orthorhombic Ti21W2O48 (No. 16); r2SCAN+U; net moment: 0.00 μB/formula unit
tetragonal BeAl2C2 (No. 122); DFT (r2SCAN); net moment: 0.00 μB/formula unit
Be3P2 (Ia-3); hybrid DFT (HSE06); net moment: 0.00 μB/formula unit
HfTaC2 (Fd-3m); DFT (r2SCAN); net moment: 0.00 μB/formula unit